[HSE06] intermetallic CuAl in P4mm: density of states within about 0.2 eV of the Fermi level = 0.262 states/eV per atom
[HSE06] TaZr3CN3 in Pmm2 (remark: doubtful: the k-mesh, or the interpolation on it, may be too coarse): density of states within about 0.2 eV of the Fermi level = 0.250 states/eV per atom
[HSE06] Ti2GaN MAX phase: density of states within about 0.2 eV of the Fermi level = 0.325 states/eV per atom
[HSE06] intermetallic Pt2NiAg3 in C2/m, in the unit cell of Pt2NiCu3: density of states within about 0.2 eV of the Fermi level = 0.325 states/eV per atom
[HSE06] Ta3Pd in Pm-3n: density of states within about 0.2 eV of the Fermi level = 0.772 states/eV per atom, shear modulus (Hill average) = 99.51 GPa, Young's modulus (Hill average) = 259.7 GPa, elastic constant C11 = 437.7 GPa, elastic constant C12 = 114.2 GPa, elastic constant C44 = 71.11 GPa
[rSCAN] Lu3ZrO (lutetium zirconium oxide) in Pm-3m: density of states within about 0.2 eV of the Fermi level = 1.260 states/eV per atom
[r2SCAN] Ti4CoAg in P4/mmm: density of states within about 0.2 eV of the Fermi level = 0.580 states/eV per atom, spin polarisation near the Fermi level = 7.54 %, largest spin moment on one atom = 1.175 μB
[optPBE-vdW] ordered PdIn0.5Ga0.5 in P6_3/mmc: density of states within about 0.2 eV of the Fermi level = 0.276 states/eV per atom
[LDA] Ga3AlNSb3 in Pmm2: density of states within about 0.2 eV of the Fermi level = 0.214 states/eV per atom
[BEEF-vdW] Ba3SiAlSn2 in Imm2: density of states within about 0.2 eV of the Fermi level = 0.523 states/eV per atom
[LDA] Pd2Ge (palladium germanide) in P4/nmm: density of states within about 0.2 eV of the Fermi level = 0.193 states/eV per atom
[r2SCAN+SOC] Co2Sn3Pb in Fmm2, at 8 GPa: density of states within about 0.2 eV of the Fermi level = 0.444 states/eV per atom
[LDA] intermetallic TaCo in P4/mmm: density of states within about 0.2 eV of the Fermi level = 0.996 states/eV per atom, mean Fermi velocity = 4.418 10⁵ m/s
[PBEsol] intermetallic Hf2Mo in C2/m: density of states within about 0.2 eV of the Fermi level = 0.912 states/eV per atom, shear modulus (Hill average) = 65.33 GPa, Young's modulus (Hill average) = 170.0 GPa, Poisson's ratio (Hill average) = 0.301, longitudinal speed of sound in a polycrystal = 4.174 km/s, transverse speed of sound in a polycrystal = 2.228 km/s
[r2SCAN] AsCu3 in Pm-3m: density of states within about 0.2 eV of the Fermi level = 0.281 states/eV per atom
[HSE06] In3BN2As2 in Pmm2: density of states within about 0.2 eV of the Fermi level = 0.312 states/eV per atom